Calculations on TiVN2 (space group P4/mmm) (at 600 K) with r²SCAN (remark: metallic, and in good metals electrons carry most of the heat; the lattice part leaves out scattering by electrons, so may be too high) yield an a-axis lattice thermal conductivity of 13 W m⁻¹ K⁻¹, a lattice thermal conductivity κ_l in the b direction of 13 W m⁻¹ K⁻¹ and a lattice part of the thermal conductivity along c of 14 W m⁻¹ K⁻¹. With r²SCAN, we obtain for rhombohedral Rb2Hf3OF12 (space group R-3m, no. 166) (at 300 K) a lattice thermal conductivity (k_L) of 1.2 W m⁻¹ K⁻¹, an isotopically pure lattice thermal conductivity of 1.2 W m⁻¹ K⁻¹, a lattice thermal conductivity including grain-boundary scattering (100 nm grains) of 1.1 W m⁻¹ K⁻¹, a lattice thermal diffusivity of 0.50 mm²/s, a C_V of 2.46 MJ/(m³ K) and a mode-heat-capacity-weighted average anharmonic linewidth as a percentage of frequency of 3.2. With r2SCAN+rVV10, we obtain for rhombohedral InTe (space group R-3m, no. 166) (at 600 K) an a-axis lattice thermal conductivity of 2.9 W m⁻¹ K⁻¹, a lattice thermal conductivity κ_l in the b direction of 2.9 W m⁻¹ K⁻¹ and a lattice part of the thermal conductivity along c of 0.55 W m⁻¹ K⁻¹. Calculations on monoclinic CaVF4 (space group C2/c, no. 15) (at 300 K) with r2SCAN+U yield an a-axis lattice thermal conductivity of 2.9 W m⁻¹ K⁻¹, a lattice thermal conductivity κ_l in the b direction of 2.9 W m⁻¹ K⁻¹ and a lattice part of the thermal conductivity along c of 3.0 W m⁻¹ K⁻¹. With r²SCAN, we obtain for TlYbS2 (space group R-3m) (at 300 K) a lattice thermal conductivity (k_L) of 1.8 W m⁻¹ K⁻¹, an isotopically pure lattice thermal conductivity of 1.8 W m⁻¹ K⁻¹, a lattice thermal conductivity including grain-boundary scattering (100 nm grains) of 1.5 W m⁻¹ K⁻¹, a lattice thermal diffusivity of 1.1 mm²/s, a C_V of 1.56 MJ/(m³ K) and a mode-heat-capacity-weighted average anharmonic linewidth as a percentage of frequency of 3.4. With r²SCAN, we obtain for colquiriite-type LiCaGaF6 (at 300 K) an a-axis lattice thermal conductivity of 4.0 W m⁻¹ K⁻¹, a lattice thermal conductivity κ_l in the b direction of 4.0 W m⁻¹ K⁻¹ and a lattice part of the thermal conductivity along c of 3.9 W m⁻¹ K⁻¹. Calculations on rhombohedral CsIO3 (space group R3m, no. 160) (at 300 K) with r²SCAN yield a lattice thermal conductivity (k_L) of 1.1 W m⁻¹ K⁻¹, an isotopically pure lattice thermal conductivity of 1.1 W m⁻¹ K⁻¹, a lattice thermal conductivity including grain-boundary scattering (100 nm grains) of 0.96 W m⁻¹ K⁻¹, a lattice thermal diffusivity of 0.67 mm²/s, a C_V of 1.66 MJ/(m³ K) and a mode-heat-capacity-weighted average anharmonic linewidth as a percentage of frequency of 6.0. Calculations on cubic CuCr4GeS8 (space group F-43m, no. 216) (at 300 K) with r²SCAN (remark: metallic, and in good metals electrons carry most of the heat; the lattice part leaves out scattering by electrons, so may be too high) yield a lattice thermal conductivity (k_L) of 7.8 W m⁻¹ K⁻¹, an isotopically pure lattice thermal conductivity of 7.9 W m⁻¹ K⁻¹, a lattice thermal conductivity including grain-boundary scattering (100 nm grains) of 4.7 W m⁻¹ K⁻¹, a lattice thermal diffusivity of 3.8 mm²/s, a C_V of 2.06 MJ/(m³ K) and a mode-heat-capacity-weighted average anharmonic linewidth as a percentage of frequency of 0.90. With r²SCAN, we obtain for trigonal LiBaPO4 (space group P31c, no. 159) (at 300 K) a lattice thermal conductivity (k_L) of 0.91 W m⁻¹ K⁻¹, an isotopically pure lattice thermal conductivity of 0.92 W m⁻¹ K⁻¹, a lattice thermal conductivity including grain-boundary scattering (100 nm grains) of 0.87 W m⁻¹ K⁻¹, a lattice thermal diffusivity of 0.45 mm²/s and a C_V of 2.03 MJ/(m³ K). Calculations on Ruddlesden–Popper Nd2Ti2O5S2 (at 300 K) with r²SCAN yield an a-axis lattice thermal conductivity of 6.5 W m⁻¹ K⁻¹, a lattice thermal conductivity κ_l in the b direction of 6.5 W m⁻¹ K⁻¹ and a lattice part of the thermal conductivity along c of 2.1 W m⁻¹ K⁻¹. With r²SCAN, we obtain for monoclinic KBiW2O8 (space group C2/c, no. 15) (at 300 K) an a-axis lattice thermal conductivity of 1.5 W m⁻¹ K⁻¹, a lattice thermal conductivity κ_l in the b direction of 1.1 W m⁻¹ K⁻¹ and a lattice part of the thermal conductivity along c of 1.8 W m⁻¹ K⁻¹. Calculations on olivine NaYGeO4 (at 300 K) with r²SCAN yield an a-axis lattice thermal conductivity of 4.2 W m⁻¹ K⁻¹, a lattice thermal conductivity κ_l in the b direction of 6.0 W m⁻¹ K⁻¹ and a lattice part of the thermal conductivity along c of 4.9 W m⁻¹ K⁻¹. With r²SCAN, we obtain for tetragonal ZnAu2O4 (space group I4_1/amd, no. 141) (at 600 K) a lattice thermal conductivity (k_L) of 4.4 W m⁻¹ K⁻¹, an isotopically pure lattice thermal conductivity of 4.4 W m⁻¹ K⁻¹, a lattice thermal conductivity including grain-boundary scattering (100 nm grains) of 3.7 W m⁻¹ K⁻¹, a lattice thermal diffusivity of 1.6 mm²/s, a C_V of 2.72 MJ/(m³ K) and a mode-heat-capacity-weighted average anharmonic linewidth as a percentage of frequency of 4.0. With r2SCAN+U, we obtain for trigonal BaNiTeO6 (space group P312, no. 149) (at 300 K) an a-axis lattice thermal conductivity of 11 W m⁻¹ K⁻¹, a lattice thermal conductivity κ_l in the b direction of 11 W m⁻¹ K⁻¹ and a lattice part of the thermal conductivity along c of 5.2 W m⁻¹ K⁻¹. With r2SCAN+U, we obtain for monoclinic CoAl4B2O10 (space group P2_1/c, no. 14) (at 600 K) a lattice thermal conductivity (k_L) of 6.0 W m⁻¹ K⁻¹, an isotopically pure lattice thermal conductivity of 6.1 W m⁻¹ K⁻¹, a lattice thermal conductivity including grain-boundary scattering (100 nm grains) of 5.0 W m⁻¹ K⁻¹, a lattice thermal diffusivity of 1.4 mm²/s, a C_V of 4.25 MJ/(m³ K) and a mode-heat-capacity-weighted average anharmonic linewidth as a percentage of frequency of 2.3. Calculations on trigonal InSiSe3 (space group P-31m, no. 162) (at 300 K) with r2SCAN+rVV10 yield a lattice thermal conductivity (k_L) of 3.4 W m⁻¹ K⁻¹, an isotopically pure lattice thermal conductivity of 3.4 W m⁻¹ K⁻¹, a lattice thermal conductivity including grain-boundary scattering (100 nm grains) of 2.0 W m⁻¹ K⁻¹, a lattice thermal diffusivity of 2.2 mm²/s, a C_V of 1.52 MJ/(m³ K) and a mode-heat-capacity-weighted average anharmonic linewidth as a percentage of frequency of 1.8.